First-principles data

When AlMo₄ [I4/m] is calculated with r2SCAN+SOC, the cell volume is 154.2 Å³ and the number of formula units Z is 2.
We ran DFT-PBEsol on Mg₂OS [I4̄2d] and found that its cell volume V (16 atoms) is 260.5 Å³ and its volume per atom is 16.28 Å³.
We ran rev-vdW-DF2 on pilsenite (Bi4Te3) [R-3m] and found that its unit cell volume (hexagonal axes, 21 atoms) is 731.0 Å³.
When Cu₆TaTi₂ [P6/mmm] is calculated with PET-MAD-S 1.6 (machine-learned potential), the volume of the conventional unit cell (Z = 1) is 119.5 Å³.
We ran DFT (LDA) on B2 MoW and found that its unit-cell volume is 30.36 Å³, its number of formula units Z is 1 and its volume per atom is 15.18 Å³.
We ran DFT-r2SCAN on Co2RuAl3 [P-3m1] and found that its unit cell volume (Z = 1) is 71.88 Å³.
We ran DFT-PBEsol on Ru₂W₃Ta [Cmmm] and found that its cell volume V is 183.2 Å³ and its number of formula units Z is 2.
When SbSc₃O₆ [R3] is calculated with SevenNet-l3i5+D3(BJ) (machine-learned potential), the volume of the conventional unit cell (hexagonal axes) is 373.4 Å³ and the number of formula units Z is 3.
We ran PET-MAD-S 1.6 (machine-learned potential) on InGa4AlN6 [P3] and found that its volume of the conventional unit cell is 141.7 Å³ and its number of atoms in the cell is 12.
We ran DFT-PBEsol on Ni₂CoFe₃Mn₆ [Cm] and found that its volume of the conventional unit cell (Z = 2) is 243.3 Å³.
We ran DFT-PBEsol on ZnSbP [I2₁2₁2₁] and found that its volume of the conventional unit cell is 260.2 Å³ and its number of formula units Z is 4.
We ran rVV10 on GeTiCSn [R3m] and found that its unit cell volume (hexagonal axes, 12 atoms) is 241.8 Å³ and its volume per atom is 20.15 Å³.